{"compound": "trigonal In2Te", "space_group": "P-3m1, No. 164", "method": "r2SCAN+SOC", "unit cell volume [Å³]": 93.41, "number of atoms in the cell": 3}
{"compound": "cubic Ca3Al2Si3O12", "space_group": "Ia-3d, No. 230", "method": "vdW-DF-cx", "unit cell volume (Z = 8) [Å³]": 1669}
{"compound": "monoclinic RbKAgAs", "space_group": "P21/m, No. 11", "method": "PBEsol", "unit cell volume (Z = 2) [Å³]": 243.9}
{"compound": "orthorhombic HfAuIn", "space_group": "Cmcm, No. 63", "method": "TM", "unit cell volume (12 atoms) [Å³]": 251.3}
{"compound": "tetragonal ordered Sn0.25Si0.75", "space_group": "P-4m2, No. 115", "method": "PET-OMAD-S (machine-learned potential)", "unit cell volume (4 atoms) [Å³]": 92.77}
{"compound": "orthorhombic V3AsN", "space_group": "Cmcm, No. 63", "method": "r2SCAN", "unit cell volume [Å³]": 242.6, "number of formula units Z": 4}
{"compound": "CaLa", "space_group": "P4/mmm", "method": "r2SCAN", "unit cell volume [Å³]": 80.42, "number of formula units Z": 1}
{"compound": "tetragonal CaAg2S2", "space_group": "I41/amd, No. 141", "method": "PBEsol", "unit cell volume (Z = 4) [Å³]": 414.7}
{"compound": "triclinic C12H13NO4S", "space_group": "P-1, No. 2", "method": "r2SCAN+rVV10", "unit cell volume (Z = 2) [Å³]": 561.1}
{"compound": "orthorhombic Cu2CdGeS2Se2", "space_group": "Fmm2, No. 42", "method": "SCAN+rVV10", "unit cell volume (32 atoms) [Å³]": 673.5}
{"compound": "orthorhombic In2Bi", "space_group": "Fmmm, No. 69", "method": "r2SCAN+rVV10", "unit cell volume [Å³]": 335.5, "number of atoms in the cell": 12}
{"compound": "rhombohedral ZrTi4N5", "space_group": "R-3m, No. 166", "method": "r2SCAN", "unit cell volume (hexagonal axes) [Å³]": 299.7, "number of formula units Z": 3, "volume per atom [Å³]": 9.991}
{"compound": "Lu2InSi2", "space_group": "P4/mbm", "method": "r2SCAN", "unit cell volume [Å³]": 202.0, "number of formula units Z": 2}
{"compound": "cubic RhGa3", "space_group": "Pm-3m, No. 221", "method": "PBEsol", "unit cell volume [Å³]": 58.54, "number of formula units Z": 1, "volume per atom [Å³]": 14.63}
{"compound": "cubic CdAg3", "space_group": "Pm-3m, No. 221", "method": "r2SCAN", "unit cell volume (4 atoms) [Å³]": 71.93}
{"compound": "LiAgAl2Se4", "space_group": "I-42m", "method": "PET-MAD-S 1.6 (machine-learned potential)", "unit cell volume (Z = 2) [Å³]": 379.7}